| Compound | Symmetry | Functional | Remark | Result |
|---|---|---|---|---|
| triclinic barium pyrovanadate | P1̄ | r2SCAN | - | Pugh ratio (K/G) 2.48; longitudinal speed of sound 4.57 km s⁻¹; shear wave velocity 2.34 km s⁻¹; average sound velocity 2.62 km s⁻¹; Debye temperature θ_D 309 K; κ_L,min 0.81 W/mK |
| tetragonal DyFe₂PaO₈ | I4̄m2 | r2SCAN+U | - | effective hole mass parallel to the ab plane 1.1 m_e; hole effective mass along c 4.9 m_e |
| Pt2Ga2O7 | Fd-3m | r2SCAN | has imaginary modes; without LO-TO splitting | maximum zone-center phonon frequency (no LO-TO splitting) 809 1/cm |
| BAl2P2As | P3m1 | PBEsol | doubtful | electron effective mass m* 0.31 m_e |
| orthorhombic copper germanium telluride | Pnma | r2SCAN | - | volume per atom 27.8 Å³/atom |
| ScRu in contact with AlGaN₂(0001) | - | r2SCAN | - | specific interfacial energy 0.42 J m⁻² |
| trigonal Ga₂AlBN₄ | P3m1 | r2SCAN | - | lowest Γ-point phonon frequency excluding acoustic modes (imaginary reported as negative) 115.7 1/cm |
| tetragonal YScMo₂ | P4mm | r2SCAN | - | imaginary part of the interband dielectric function at 0.5 eV 81; imaginary part of the interband dielectric function at 0.75 eV 58; imaginary part of the interband dielectric function at 1 eV 41; imaginary part of the interband dielectric function at 1.25 eV 34; imaginary part of the interband dielectric function at 1.5 eV 31; imaginary part of the interband dielectric function at 2 eV 19 |
| BaBiAuSe3 | P21/m | r2SCAN+rVV10 | - | electron effective mass along [010] 0.29 m_e; electron effective mass along a direction 3° from [100] 0.31 m_e; effective electron mass at 3° to the ab-plane normal 1.1 m_e |
| rhombohedral ZrP₂Se₆ | R3 | r2SCAN+SOC | - | intrinsic Seebeck coefficient at 900 K with DOS scattering 45 uV/K |
| cubic MgTa₃C | Pm3̄m | PET-MAD-S 1.6 (machine-learned potential) | - | speed of sound (longitudinal, polycrystalline) 4.939 km s⁻¹; polycrystalline transverse sound velocity 2.515 km s⁻¹; θ_D from elastic constants 333.5 K |
| orthorhombic Mg₂SnSe₄ | Pnma | r2SCAN+rVV10 | - | lattice contribution to the thermal conductivity at 300 K, maximized over direction (Boltzmann equation, r2SCAN functional) 2.78 W/mK |